Compound, Space group, Method, Result
Al-Zr-Ti compound AlZr2Ti, "P4/mmm, No. 123", DFT (PBEsol), volume of the conventional unit cell 77.19 Å³; number of atoms in the cell 4
Sn5GeSe6, "C2/m, No. 12", DFT (PBEsol), cell volume V 610.3 Å³; number of atoms in the cell 24
HfZrGe2O8, "P2, No. 3", MACE-MPA-0 (machine-learned potential), unit-cell volume (12 atoms) 151.4 Å³; volume per atom 12.62 Å³
rock-salt SnTe, Fm-3m, DFT (PBEsol), volume of the conventional unit cell 248.7 Å³; number of atoms in the cell 8
Ir-Mn compound IrMn, "P4/mmm, No. 123", DFT (PBEsol), unit cell volume 25.28 Å³; number of atoms in the cell 2
rubidium yttrium beryllium fluoride (RbYBe2F8), "C2/m, No. 12", DFT (r2SCAN), unit-cell volume 388.3 Å³; number of formula units Z 2; volume per atom 16.18 Å³
indium aluminum arsenide (InAl3As4), "P-43m, No. 215", DFT (r2SCAN), volume of the conventional unit cell 193.0 Å³; number of formula units Z 1
yttrium iron gallium carbide (YFe2Ga2C), "P4/mmm, No. 123", optB88-vdW, conventional cell volume (6 atoms) 82.01 Å³; volume per atom 13.67 Å³
magnesium gallium silicide (Mg2GaSi), "C2, No. 5", DFT-LDA, cell volume V (Z = 2) 151.3 Å³
CsLiSnBr4Cl2, C2, DFT (PBEsol), unit cell volume 626.6 Å³; number of formula units Z 2; volume per atom 34.81 Å³
Al2PAs, "P-4m2, No. 115", DFT (r2SCAN), volume of the conventional unit cell 86.53 Å³; number of formula units Z 1
Au2ZnSiSe4, "Pmn21, No. 31", DFT (r2SCAN), unit cell volume 391.0 Å³; number of atoms in the cell 16
L12 Ag3In, -, DFT (r2SCAN), conventional cell volume 73.36 Å³; number of formula units Z 1
Cr3Si-type Nb3Sb, -, DFT (r2SCAN), unit cell volume (8 atoms) 147.2 Å³; volume per atom 18.41 Å³
Mn2SnO6, P-31m, r²SCAN+U, unit cell volume (Z = 1) 90.54 Å³
K2PtCl6-type Rb2PbCl6, -, DFT (PBE), unit-cell volume 1179 Å³; number of formula units Z 4; volume per atom 32.75 Å³